DFT results

* Co3B2 [No. 65]: r²SCAN mean atomic volume 9 Å³ per atom
* Y2C (0001)/SrSb2O6 (11-20) interface: r²SCAN+rVV10 closest atomic contact across the interface 2.17 Å, interfacial dipole energy -0.21 eV
* ordered SrSi1.5Ge0.5O5 [No. 2], on the lattice of Ca2Si3GeO10: r²SCAN (remark: without LO-TO splitting) highest optical phonon frequency at Γ 1027 cm-1
* amorphous iron-germanium (51 at.% Fe and 49 at.% Ge): r²SCAN (remark: a learned potential made the glass; some cells are partly ordered; this method failed its lab check) phonon contribution to the thermal conductivity at 300 K 0.66 W/(m K)
* Sr2Pt4Ga3P [P-4m2]: r²SCAN spectral extent of optical hyperbolicity 0.00 eV, mean imaginary part of the interband dielectric function from 800 to 2500 nm 34
* Fm-3m TiN(100) on C2/m Zn2V2O7(021): r²SCAN+rVV10 (remark: this method failed a lab check: work of separation) work of separation (WoS) 1.41 J/m²
* AlInAs2 (001) [zincblende (100)]/Sr3P4 (110) heterointerface: r²SCAN+rVV10 with HSE06 band edges E_v(AlInAs2) - E_v(Sr3P4) 0.787 eV, E_c(AlInAs2) - E_c(Sr3P4) 0.685 eV
* gallium selenide (GaSe) [No. 12], As-for-Se substitution, site 4i at 0.34 0 0.32: r²SCAN+rVV10 with HSE06 band edges unpaired-spin count for q = 0 1, unpaired-spin count for q = -1 0.00
* ZnZr6N3 [No. 11]: r²SCAN (remark: metallic, and in good metals electrons carry most of the heat) B/G 1.79, longitudinal speed of sound 6.18 km s⁻¹, transverse acoustic velocity 3.50 km s⁻¹, average sound speed v_avg 3.89 km s⁻¹, T_D 460 K, minimum lattice thermal conductivity 1.2 W/(m K)
* PbZnTe2 [No. 160], 2D sheet, 2 layers: HSE06+D3 energy of cleavage 0.2 J/m²
* Sr2InSn [No. 11]: r²SCAN principal component of the electric field gradient at the indium site 4.97 ×10²¹ V/m², asymmetry parameter of the electric field gradient at In 0.24, absolute value of eQV_zz/h at the indium nucleus 92.8 MHz, position of the highest-frequency peak in the indium NQR spectrum 15.4 MHz, principal component of the electric field gradient at the tin site 4.24 ×10²¹ V/m², asymmetry parameter of the electric field gradient at Sn 0.39
* K2MnF8 [No. 62], (001) slab: HSE06, as a correction to r²SCAN+rVV10 (remark: the crystal distorts in a learned potential) surface ionisation potential at the HSE06 level 9.75 eV, electron affinity χ of the lowest-energy surface calculated with HSE06 7.70 eV
* La12Y3Sc [No. 123], neutral La vacancy (site 3 of 5), 32-atom cell, from the pure elements: PBEsol formation energy 1.7 eV
* CaPb2S3 [P-3m1], on the lattice of CaSn2S3: HSE06 average distance from each atom to its closest neighbor 2.879 Å, mean distance d_avg of the 6 nearest atoms from the Pb site 2.940 Å
* Ag5Al2 [No. 71]: r²SCAN unscreened intraband plasma energy 7.01 eV, lowest principal unscreened plasma frequency 6.57 eV, lowest plasmon energy 9.41 eV, −ε′/ε″ (633 nm) 1.1, fraction of incident sunlight absorbed by an opaque specimen 21 %, visible light transmittance of a 10 nm film 23 %
* YWFe11 [Imm2]: r²SCAN Y 4d contribution to N(E_F) in states per eV per Y atom 0.44, W 5d contribution to N(E_F) in states per eV per W atom 1.18, Fe 3d contribution to N(E_F) in states per eV per Fe atom 0.43